DFT results

Ti2Se3 in R-3
functional: r²SCAN
Fermi-level DOS projected onto Ti 3d orbitals (per eV per Ti atom): 1.11
Fermi-level DOS projected onto Se 4p orbitals (per eV per Se atom): 0.076

In0.1875Ga0.8125Sb/In0.9375Ga0.0625As0.9375Sb0.0625 on GaSb(001)
functional: HSE06 + SOC
conduction band offset ΔE_c (positive if lower in In₀.₁₈₇₅Ga₀.₈₁₂₅Sb): -0.812 eV
valence band offset ΔE_v (positive if lower in In₀.₉₃₇₅Ga₀.₀₆₂₅As₀.₉₃₇₅Sb₀.₀₆₂₅): 0.559 eV
theoretical E_g(In₀.₁₈₇₅Ga₀.₈₁₂₅Sb): 0.425 eV
theoretical E_g(In₀.₉₃₇₅Ga₀.₀₆₂₅As₀.₉₃₇₅Sb₀.₀₆₂₅): 0.173 eV

hexagonal LiO in P6₃/mmc
functional: r²SCAN
orientationally averaged effective hole mass (harmonic average): 3.455 m_0
median energy of optical transitions: 10.48 eV

CoFe₃Ge₄Pr₂ in P4̄m2
functional: PBEsol+DMFT at 600 K with a fixed double counting
remark: 4f levels left out
smaller of the magnetic-ion shares of the valence and conduction band edge states in DMFT, taken as 0 when no gap exists or a wide band sets it: 0.00 %

BrGeSi in P6₃/mmc, temperature: 300, bands: hse06, carriers: electrons, doping: 19
functional: strained cells' levels (r2SCAN, without spin-orbit coupling)
electron deformation potential: 7.2 eV

Na2MgSn2S6 in C2/m
functional: r²SCAN
m*_h,a: 0.47 m_0
effective mass of holes in the b direction: 0.63 m_0
out-of-plane hole effective mass (⊥ ab): 9.5 m_0

BiCaO₆Ta in P3̄1c
functional: HSE
theoretical minimum vertical gap between the valence and conduction bands: 3.29 eV
bandgap calculated with spin–orbit coupling (SOC): 3.20 eV
theoretical direct gap E_g,dir with spin-orbit coupling included: 3.31 eV

RbBe2P3O10 in C2/c, interstitial H, in the growth that favours it most
functional: r2SCAN with HSE06 band edges
ΔE_f(q = +1) with the Fermi energy at the VBM: -2.13 eV
ΔE_f(q = -1) with the Fermi energy at the VBM: 6.03 eV

Au₂Sn₂Sr in P2₁/m
functional: r²SCAN
density of states at the Fermi level with spin-orbit coupling: 0.40 per eV per atom

ScTiAs in P4/nmm, (001) surface
functional: GGA-PBEsol
surface energy γ: 1.3 J m⁻²

B₂Ru₅Ta₂W in P4/mbm
functional: r²SCAN
density of states at the Fermi level with spin-orbit coupling: 0.23 per eV per atom
cohesive energy with SOC: 7.00 eV/atom

AlHfMn in Cmcm
functional: r²SCAN
bulk modulus B_0: 113 GPa